Simulation summary

Task: estimate the r²SCAN+U result for F7Mn6O5 (space group Amm2).
Answer: energy above the hull (EAH) 38 meV/atom, total density of states (TDOS) at EF 0.11 per eV per atom, bare Sommerfeld coefficient 4.7 mJ/(mol K²) and theoretical density 4.38 g/cm³

Task: estimate the r²SCAN result for InScSr (space group P6_3/mmc).
Answer: energy above the hull (EAH) 156 meV/atom, cohesive energy (E_coh) 3.04 eV atom⁻¹, total density of states (TDOS) at EF 0.15 per eV per atom, bare Sommerfeld coefficient 1.05 mJ/(mol K²) and theoretical density 4.56 g/cm³

Q: What does r²SCAN give for Fe4HfSn (space group F-43m)?
A: The energy above the hull (EAH) is 14 meV/atom, the cohesive energy (E_coh) is 4.83 eV atom⁻¹, the total density of states (TDOS) at EF is 1.14 per eV per atom, the bare Sommerfeld coefficient is 16.08 mJ/(mol K²), the theoretical density is 9.80 g/cm³ and the SOC-corrected formation energy is -0.120 eV atom⁻¹.

Q: What does r²SCAN give for ScHfPd2Al4 (space group Amm2)?
A: The energy above the hull (EAH) is 25 meV/atom, the cohesive energy (E_coh) is 4.88 eV atom⁻¹, the total density of states (TDOS) at EF is 0.21 per eV per atom, the bare Sommerfeld coefficient is 4.00 mJ/(mol K²), the theoretical density is 6.67 g/cm³ and the SOC-corrected formation energy is -0.761 eV atom⁻¹.

Q: What does r²SCAN give for FeMnZr6 (space group Amm2)?
A: The energy above the hull (EAH) is 89 meV/atom, the cohesive energy (E_coh) is 5.23 eV atom⁻¹, the total density of states (TDOS) at EF is 0.93 per eV per atom, the bare Sommerfeld coefficient is 17.52 mJ/(mol K²) and the theoretical density is 6.61 g/cm³.

Q: What does r²SCAN+rVV10 give for Br3La4P2 (space group P-3m1)?
A: The energy above the hull (EAH) is 10 meV/atom, the cohesive energy (E_coh) is 5.13 eV atom⁻¹, the total density of states (TDOS) at EF is 0.41 per eV per atom, the bare Sommerfeld coefficient is 8.64 mJ/(mol K²) and the theoretical density is 5.27 g/cm³.

Q: What does r²SCAN+rVV10 give for CrTeSe (space group C2/m)?
A: The energy above the hull (EAH) is 107 meV/atom, the cohesive energy (E_coh) is 3.47 eV atom⁻¹, the total density of states (TDOS) at EF is 0.49 per eV per atom, the bare Sommerfeld coefficient is 3.45 mJ/(mol K²), the theoretical density is 5.97 g/cm³ and the SOC-corrected formation energy is -0.487 eV atom⁻¹.

Q: What does r²SCAN give for BaNi2Sr (space group Amm2)?
A: The energy above the hull (EAH) is 108 meV/atom, the cohesive energy (E_coh) is 3.21 eV atom⁻¹, the total density of states (TDOS) at EF is 0.53 per eV per atom, the bare Sommerfeld coefficient is 5.04 mJ/(mol K²) and the theoretical density is 5.12 g/cm³.

Q: What does r²SCAN give for Cr4ScW (space group F-43m)?
A: The energy above the hull (EAH) is 244 meV/atom, the cohesive energy (E_coh) is 4.08 eV atom⁻¹, the total density of states (TDOS) at EF is 0.54 per eV per atom, the bare Sommerfeld coefficient is 7.68 mJ/(mol K²), the theoretical density is 8.89 g/cm³ and the SOC-corrected formation energy is 0.249 eV atom⁻¹.

Q: What does r²SCAN give for CoGeNi (space group P6_3/mmc)?
A: The energy above the hull (EAH) is 44 meV/atom, the cohesive energy (E_coh) is 4.55 eV atom⁻¹, the total density of states (TDOS) at EF is 0.24 per eV per atom, the bare Sommerfeld coefficient is 1.68 mJ/(mol K²) and the theoretical density is 9.05 g/cm³.

Task: estimate the r²SCAN result for CoMgP2Ru (space group I-4m2).
Answer: energy above the hull (EAH) 57 meV/atom, cohesive energy (E_coh) 4.51 eV atom⁻¹, total density of states (TDOS) at EF 0.30 per eV per atom, bare Sommerfeld coefficient 3.50 mJ/(mol K²) and theoretical density 5.96 g/cm³

Task: estimate the r²SCAN+rVV10 result for SnTe8Ti4 (space group F-43m).
Answer: energy above the hull (EAH) 50 meV/atom, cohesive energy (E_coh) 4.04 eV atom⁻¹, total density of states (TDOS) at EF 0.44 per eV per atom, bare Sommerfeld coefficient 13.5 mJ/(mol K²), theoretical density 5.94 g/cm³ and SOC-corrected formation energy -0.709 eV atom⁻¹